Simulation summary

DFT-r2SCAN predicts that phi-AgIn2 has a resistivity at 300 K of 14 μΩ cm.
r2SCAN shifted to the HSE06 gap predicts that Li2SO4·H2O (P2_1) has an onset of direct absorption at 1 per μm of 8.71 eV, a theoretical onset above band gap of 1.01 eV, an onset of direct absorption at 10 per μm of 9.60 eV, a direct absorption at 589 nm of 0.00 per μm and an efficiency of an ideal solar cell 0.5 μm thick by direct absorption of 0.0 %.
DFT-r2SCAN gives Ag2Au6In (C2/m) a unscreened plasma energy of free electrons of 7.46 eV, a least unscreened plasma energy over polarisations of 6.83 eV, a plasmonic quality −ε1/ε2 at 633 nm of 3.1, a sunlight absorbed by an opaque piece of 19 %, a daylight through a 10 nm film of 49 % and a width of hyperbolic range of 0.00 eV.
r2SCAN+rVV10 predicts that C3H4CdIN3S (P2_1/c) has an energy above hull of 226 meV/atom, a cohesive energy of 4.19 eV/atom, a density of 2.98 g/cm³ and a formation energy with spin-orbit coupling of -0.130 eV/atom.